- rhombohedral La2NiMnO6 (R-3): r2SCAN+U effective mass of holes in the a–b plane 0.92 m0, c-axis hole mass mh,c 0.95 m0
- orthorhombic Sr2NbO3N (Cmcm): DFT-r2SCAN c-axis hole mass mh,c 0.21 m0, effective hole mass parallel to b 0.69 m0
- monoclinic NiZr4(PO4)6 (Pc): r2SCAN+U effective hole mass parallel to b 22 m0, effective mass of holes at 12° to the a-axis 24 m0, mh* (12° from c*) 35 m0
- PaRuV2O8 (Cmmm): r2SCAN+U effective hole mass parallel to b 0.94 m0, a-axis hole effective mass 4.0 m0, c-axis hole mass mh,c 5.6 m0
- monoclinic Na3GdI6 (C2): r2SCAN+rVV10 out-of-plane hole effective mass (⊥ ab) 0.90 m0, a-axis hole effective mass 2.3 m0, effective hole mass parallel to b 3.0 m0
- LiGaAs2O7 (C2): DFT-r2SCAN effective hole mass parallel to b 2.3 m0, mh* (9° from c*) 4.0 m0, effective mass of holes at 9° to the a-axis 12 m0
- monoclinic FrLuF4 (C2/c): DFT-r2SCAN effective mass of holes at 2° to the a-axis 9.5 m0, mh* (2° from c*) 43 m0
- Gd2Zn2SbAsO2 (P4mm): DFT-r2SCAN effective mass of holes in the a–b plane 0.24 m0, c-axis hole mass mh,c 2.0 m0
- monoclinic CaAl2TeO6 (C2/c): DFT-r2SCAN effective mass of holes in a direction inclined at 21° to [101] 1.9 m0, effective hole mass parallel to b 4.3 m0, effective mass of holes in a direction inclined at 11° to [10−1] 6.8 m0
- CaTi2O4-type iron(II,III) oxide: r2SCAN+U effective hole mass parallel to b 5.9 m0, a-axis hole effective mass 8.5 m0, c-axis hole mass mh,c 26 m0
- monoclinic Cs3La2BiSe6 (C2/m): r2SCAN+rVV10 effective hole mass parallel to b 1.4 m0, effective mass of holes at 4° to the a-axis 1.5 m0, mh* (4° from c*) 7.8 m0
- tetragonal ordered BaCd0.5Zn0.5SbF (P-4m2): r2SCAN+rVV10 effective mass of holes in the a–b plane 0.30 m0
- monoclinic SrAgCrSe3 (P2_1/m): DFT-r2SCAN effective hole mass parallel to b 0.26 m0, a-axis hole effective mass 1.2 m0, out-of-plane hole effective mass (⊥ ab) 27 m0
- monoclinic Tb2Te4O11 (C2/c): DFT-r2SCAN hole mass 7° off the c-axis 1.1 m0, effective hole mass parallel to b 4.4 m0, hole effective mass mh* at 7° from the (100) normal 5.8 m0
- Cs2Pd3(P2O7)2 (Cmc21): DFT-r2SCAN a-axis hole effective mass 7.9 m0, effective hole mass parallel to b 12 m0, c-axis hole mass mh,c 14 m0
- monoclinic C6H15ClN2O (P2_1): r2SCAN+rVV10 effective hole mass parallel to b 7.3 m0